{"compound": "BaHBr (001)/InGaAs2 (100) [zincblende (110)] heterojunction", "method": "r²SCAN+rVV10 with HSE06 band edges", "hole barrier from BaHBr into InGaAs2 [eV]": -1.44, "electron barrier from InGaAs2 into BaHBr [eV]": 2.08}
{"compound": "zinc-blende CdTe", "space_group": "F-43m, no. 216", "system": "Cl_{Te}-As_{Te} pair", "method": "DFT-HSE06", "remark": "the host may rearrange around As_Te–Cl_Te(+2)", "total magnetization for charge state q = +2 [μB]": 0}
{"compound": "orthorhombic Al2 Ir2 Pd1 Zn1 Zr3", "space_group": "Amm2, no. 38", "method": "DFT-r2SCAN", "Zr 4d PDOS at EF (states/eV/Zr atom)": 0.51, "Ir 5d PDOS at EF (states/eV/Ir atom)": 0.30, "Pd 4d PDOS at EF (states/eV/Pd atom)": 0.15, "Zn 3d PDOS at EF (states/eV/Zn atom)": 0.007, "Al 3p PDOS at EF (states/eV/Al atom)": 0.37}
{"compound": "R-3c LaAlO3(11-20) on Fd-3m Si(110), fit 2", "method": "r²SCAN+rVV10", "interface separation energy [J/m²]": 2.09, "minimum distance across the interface d_min [Å]": 1.75, "interfacial dipole shift [eV]": -2.58}
{"compound": "Y4RhAg", "space_group": "F-43m", "method": "DFT-r2SCAN", "stiffness matrix element C11 [GPa]": 94.1, "stiffness matrix element C12 [GPa]": 45.4, "stiffness matrix element C44 [GPa]": 24.9}
{"compound": "orthorhombic O4 Tl3 V1", "space_group": "Imm2, no. 44", "method": "DFT-r2SCAN", "cv at 298 K [J g⁻¹ K⁻¹]": 0.231}
{"compound": "half-Heusler LiMgAs", "system": "electrons as charge carriers", "method": "r²SCAN with spin–orbit coupling", "Seebeck coefficient S at T = 600 K and doping concentration 1e+18 cm⁻³ [μV/K]": -532, "Seebeck coefficient S at T = 600 K and doping concentration 1e+19 cm⁻³ [μV/K]": -336, "Seebeck coefficient S at T = 600 K and doping concentration 1e+20 cm⁻³ [μV/K]": -154, "Seebeck coefficient S at T = 600 K and doping concentration 1e+21 cm⁻³ [μV/K]": -44}
{"compound": "monoclinic Al1 La2 Ni2 Zn3(001) slab", "space_group": "Cm, no. 8", "system": "outermost layer Zn, subsurface La and, on the other side, outermost layer Zn, subsurface LaNi", "method": "DFT-r2SCAN", "γ_avg [J/m²]": 1.28, "azimuthally averaged mean surface stress (tensile > 0) [N/m]": 0.5}
{"compound": "orthorhombic ordered WS0.5Te1.5", "space_group": "Pmn21, no. 31", "system": "P_{S}, 1 of 4 replaced", "method": "rVV10", "calculated maximum gap around the Fermi energy [eV]": 0.286, "calculated E_LUMO − E_HOMO [eV]": 0.000}
{"compound": "tetragonal Ag1 As4 Au3 Ba2", "space_group": "P-4m2, no. 115", "method": "DFT-r2SCAN", "resistivity × MFP, worst axis [×10⁻¹⁶ Ω m²]": 56.4}
{"compound": "rhombohedral Bi1 In1 Ni2 O6", "space_group": "R3, no. 146", "system": "300 K", "method": "r²SCAN+U", "frequency at which the normalised accumulated lattice thermal conductivity reaches 50% [cm⁻¹]": 57, "frequency at which the normalised accumulated lattice thermal conductivity reaches 90% [cm⁻¹]": 108}
{"compound": "monoclinic Cl2 Zn1", "space_group": "P21/c, no. 14", "method": "r²SCAN+rVV10 shifted to the HSE06 gap", "direct optical absorption onset E_onset at 1 μm⁻¹ [eV]": 5.59, "calculated absorption onset energy minus bandgap [eV]": 0.02, "direct optical absorption onset E_onset at 10 μm⁻¹ [eV]": 6.29, "α_dir(589 nm) [per μm]": 0.00, "photovoltaic efficiency limit of a 0.5 μm film from direct optical transitions [%]": 0.0}
{"compound": "Fm-3m K2S(110) on Fd-3m Si(100), fit 4", "method": "r²SCAN+rVV10 with HSE06 band edges", "hole barrier from K2S into Si [eV]": -1.66, "electron barrier from Si into K2S [eV]": 0.583}
{"compound": "rhombohedral Ba2 Be2 O6 U1", "space_group": "R-3m, no. 166", "method": "r²SCAN+U", "O 2p orbital occupancy per atom": 5.0, "VBM-referenced center of mass of the occupied O 2p partial DOS [eV]": -4.38}
{"compound": "tetragonal Hf1 In1 Ir1 Rh1", "space_group": "I-4m2, no. 119", "method": "DFT-r2SCAN", "resistivity × MFP, worst axis [×10⁻¹⁶ Ω m²]": 99.4}
{"compound": "monoclinic Cu1 La2 O6 Pt1", "space_group": "P21/m, no. 11", "method": "DFT-r2SCAN", "bulk modulus B [GPa]": 159}
{"compound": "YNi4GaAl2", "space_group": "R-3m", "system": "neutral Al-on-Y antisite, 32-atom cell", "method": "N12", "remark": "doubtful: the average over energy may be far from the value at the Fermi level itself, and can even change the other way", "DOS within ~0.4 eV of EF [states/eV per atom]": 0.506}
{"compound": "1L HfS2/Tl (0001)", "method": "r²SCAN+rVV10 with HSE06 band edges", "remark": "this method failed a lab check: a barrier's change between two contacts, against spectra", "φBn [eV]": 0.239, "φBp [eV]": 1.81}
{"compound": "monoclinic F3 Mo1 O1", "space_group": "Cm, no. 8", "method": "r²SCAN+U+rVV10", "stiffness matrix element C46 [GPa]": -1.8}
{"compound": "trigonal Bi2 O6 Zn1", "space_group": "P-31m, no. 162", "system": "neutral Zn_{Bi}, 27-atom cell, μi = μi(pure element)", "method": "r²SCAN+D3(BJ)", "formation enthalpy [eV]": 3.59}
{"compound": "monoclinic Cl1 Si15", "space_group": "Cm, no. 8", "system": "dopants far apart", "method": "DFT-PBEsol", "minimum Cl–Cl separation [Å]": 2.953}
{"compound": "hexagonal Ga1 Mn1 S7 Sm3", "space_group": "P63, no. 173", "system": "600 K", "method": "DFT-r2SCAN", "intragranular κ_lat along the a axis (grain size 100 nm) [W/(m·K)]": 0.73, "b-axis lattice thermal conductivity of a single 100 nm grain [W/(m·K)]": 0.73, "c-axis lattice thermal conductivity of a single 100 nm grain [W/(m·K)]": 1.1}
{"compound": "monoclinic Bi1 Ca1 Cl1 O2", "space_group": "P21/m, no. 11", "method": "DFT-r2SCAN", "lowest ω_opt(Γ) (< 0 if imaginary) [cm⁻¹]": 70.56, "direction-averaged optical dielectric constant": 3.779, "long-wavelength index of refraction (isotropic average)": 1.944}
{"compound": "orthorhombic Al1 Hg4 Rb2 Sc1 Te8", "space_group": "P222, no. 16", "method": "MACE-MPA-0 (machine-learned potential)", "mean atomic volume [Å³/atom]": 41.4}